Simulation summary

At the r2SCAN level, Y3Ag3Zn2 [No. 189] shows an E above hull of 88 meV per atom, an energy of cohesion of 3.27 eV atom⁻¹, a total density of states (TDOS) at E_F of 0.94 per eV per atom, a bare electronic specific heat coefficient γ of 17.84 mJ/(mol K²) and a density of 6.80 g/cm^3.

At the r2SCAN level, YPdCu [Cmcm] shows an E above hull of 48 meV per atom, an energy of cohesion of 4.63 eV atom⁻¹, a total density of states (TDOS) at E_F of 0.55 per eV per atom, a bare electronic specific heat coefficient γ of 3.87 mJ/(mol K²) and a density of 7.70 g/cm^3.

According to r2SCAN, Y3Mg4Cu4 [No. 71] has an E above hull of 57 meV per atom, an energy of cohesion of 3.30 eV atom⁻¹, a total density of states (TDOS) at E_F of 0.72 per eV per atom, a bare electronic specific heat coefficient γ of 18.6 mJ/(mol K²) and a density of 4.52 g/cm^3.

At the r2SCAN+rVV10 level, Cs3Ce2SnS6 [No. 12] shows an E above hull of 41 meV per atom, an energy of cohesion of 4.46 eV atom⁻¹, a total density of states (TDOS) at E_F of 0.90 per eV per atom, a bare electronic specific heat coefficient γ of 25.4 mJ/(mol K²), a density of 4.48 g/cm^3 and a formation energy per atom including spin-orbit coupling of -1.717 eV atom⁻¹.

At the r2SCAN level, RuIr6Cu [P4/mmm] shows an E above hull of 70 meV per atom, an energy of cohesion of 6.58 eV atom⁻¹, a total density of states (TDOS) at E_F of 1.05 per eV per atom, a bare electronic specific heat coefficient γ of 19.84 mJ/(mol K²), a density of 19.73 g/cm^3 and a formation energy per atom including spin-orbit coupling of 0.029 eV atom⁻¹.

According to r2SCAN, MnNiPtAl [No. 119] has an E above hull of 6 meV per atom, an energy of cohesion of 5.00 eV atom⁻¹, a total density of states (TDOS) at E_F of 0.31 per eV per atom, a bare electronic specific heat coefficient γ of 2.88 mJ/(mol K²), a density of 10.41 g/cm^3 and a formation energy per atom including spin-orbit coupling of -0.705 eV atom⁻¹.

At the r2SCAN level, Y2TaRu3 [No. 65] shows an E above hull of 0.0 meV per atom, an energy of cohesion of 6.26 eV atom⁻¹, a total density of states (TDOS) at E_F of 0.28 per eV per atom, a bare electronic specific heat coefficient γ of 3.96 mJ/(mol K²), a density of 10.09 g/cm^3 and a formation energy per atom including spin-orbit coupling of -0.417 eV atom⁻¹.

According to r2SCAN, Mg5Zn3 [No. 140] has an E above hull of 45 meV per atom, an energy of cohesion of 1.67 eV atom⁻¹, a total density of states (TDOS) at E_F of 0.38 per eV per atom, a bare electronic specific heat coefficient γ of 7.12 mJ/(mol K²) and a density of 3.42 g/cm^3.